NaNCO (space group No. 160) | MACE-MPA-0 (machine-learned potential) | volume of the conventional unit cell (hexagonal axes, Z = 3) 180.5 Å³
Cd5SSe3Te (space group R3m) | r2SCAN | cell volume (hexagonal axes) 879.5 Å³ | number of formula units Z 3 | volume per atom 29.32 Å³
Ba8P5 (space group No. 12) | r2SCAN+rVV10 | cell volume (Z = 2) 1139 Å³
LaMg2Li (space group No. 225) | PBEsol | conventional cell volume (16 atoms) 410.0 Å³
Ag2Zn2AlGaTe6 (space group P1) | PET-OMAD-S+D3(BJ) (machine-learned potential) | unit cell volume 339.6 Å³ | number of atoms in the cell 12 | volume per atom 28.30 Å³
molybdenum diselenide (space group No. 164) | vdW-DF-C09 | conventional cell volume 60.34 Å³ | number of atoms in the cell 3
hexagonal strontium nickelate (space group No. 194) | r2SCAN | unit-cell volume 118.6 Å³ | number of atoms in the cell 10
TiMn2GaC2 (space group P63/mmc) | r2SCAN | volume of the conventional unit cell 131.8 Å³ | number of atoms in the cell 12 | volume per atom 10.98 Å³
RbKMgSnTe4 (space group P4222) | PBEsol | unit cell volume (Z = 2) 525.8 Å³
ZrVB2O6 (space group No. 148) | r2SCAN | unit cell volume (hexagonal axes) 303.6 Å³ | number of atoms in the cell 30
Mn4ZrHf (space group No. 186) | SevenNet-0 (machine-learned potential) | unit cell volume 171.5 Å³ | number of formula units Z 2 | volume per atom 14.29 Å³
Ba8As5Cl (space group No. 82) | r2SCAN+rVV10 | conventional cell volume (Z = 2) 972.2 Å³ | volume per atom 34.72 Å³
arsenic trifluoride (space group No. 33) | rVV10 | volume of the unit cell (Z = 4) 242.0 Å³ | volume per atom 15.12 Å³
K2NiF4-type ZrBa2S4 | B3LYP | unit cell volume 405.6 Å³ | number of formula units Z 2
C2H6GaI3Se (space group No. 14) | r2SCAN+rVV10 | unit cell volume (52 atoms) 1057 Å³
Sn2In3Ag2 (space group No. 12) | PET-OMat-S (machine-learned potential) | unit-cell volume (14 atoms) 350.2 Å³ | volume per atom 25.01 Å³
SnCdAg2S4 (space group No. 6) | r2SCAN+rVV10 | conventional cell volume (8 atoms) 194.8 Å³
iron diantimonide (space group No. 58) | r2SCAN+rVV10 | cell volume V (Z = 2) 124.4 Å³ | volume per atom 20.73 Å³
Ag3Pt (space group No. 221) | r2SCAN | unit cell volume 66.56 Å³ | number of atoms in the cell 4
Si2Ge5C (space group No. 156) | PBE | unit-cell volume 160.7 Å³ | number of formula units Z 1 | volume per atom 20.09 Å³
C12H14N2O10U (space group P-1) | r2SCAN+rVV10 | unit cell volume 821.3 Å³ | number of atoms in the cell 78 | volume per atom 10.53 Å³
Ir2Ni2MoW (space group No. 11) | LDA | cell volume V 155.8 Å³ | number of formula units Z 2 | volume per atom 12.98 Å³
ErPrRb2Te4 (space group No. 10) | r2SCAN+rVV10 | unit cell volume (8 atoms) 302.1 Å³
B2PN (space group No. 115) | PBE | unit-cell volume (Z = 1) 35.13 Å³
IrBiBa2O6 (space group No. 2) | r2SCAN | unit cell volume 152.8 Å³ | number of atoms in the cell 10
Ag4Te2S (space group No. 12) | r2SCAN | cell volume V (14 atoms) 326.1 Å³
Y5O7 (space group No. 12) | PET-OMat-S (machine-learned potential) | cell volume 331.1 Å³ | number of formula units Z 2
SnInHf (space group No. 63) | r2SCAN+SOC | volume of the conventional unit cell (12 atoms) 266.5 Å³ | volume per atom 22.21 Å³
ZrHfSiO6 (space group P2) | PBEsol | volume of the conventional unit cell 186.7 Å³ | number of atoms in the cell 9 | volume per atom 20.75 Å³
CoMn8 (space group No. 139) | r2SCAN+rVV10 | cell volume (18 atoms) 250.0 Å³
Fe3Si (space group Fm-3m) | optB88-vdW | unit-cell volume 175.4 Å³ | number of formula units Z 4
Cu3K3P2 (space group No. 166) | PBEsol | unit-cell volume (hexagonal axes, Z = 3) 538.4 Å³